Calculations on tetragonal Mn8Cr intermetallic (I4/mmm) with PET-OMat-S (machine-learned potential) yield a conventional cell volume (18 atoms) of 202.1 Å³.